* TiNbS4 in P-3m1: r2SCAN+rVV10 plasma frequency along a 3.75 eV, plasma frequency along b 3.75 eV, plasma frequency along c 0.54 eV, highest plasma frequency of any direction 3.75 eV
* ZrHSe in Cm: r2SCAN+rVV10 plasma frequency along a 0.58 eV, plasma frequency along b 1.12 eV, plasma frequency along c 0.84 eV, highest plasma frequency of any direction 1.12 eV